* zircon dysprosium vanadate (DyVO4): r2SCAN meta-GGA constant-volume heat capacity (Cv, 50 K) 18.6 J/(mol K), constant-volume heat capacity (Cv, 100 K) 51.0 J/(mol K), constant-volume heat capacity (Cv, 200 K) 90.6 J/(mol K), constant-volume heat capacity (Cv, 298 K) 111.0 J/(mol K), constant-volume heat capacity (Cv, 600 K) 135.6 J/(mol K), constant-volume heat capacity (Cv, 1000 K) 144.0 J/(mol K)